Simulation summary

crystal  symmetry  functional  total magnetic moment [μB/formula unit]
CaMnO3  Pm-3m  mBJ  0.00